Computed values

Re<sub>2</sub>C (P6<sub>3</sub>/mmc); the Boltzmann equation for a metal (r²SCAN, scaled by Ziman's formula, with PBEsol's spin-orbit correction); phonon-limited resistivity at 77 K by Ziman's formula 0.69 μΩ cm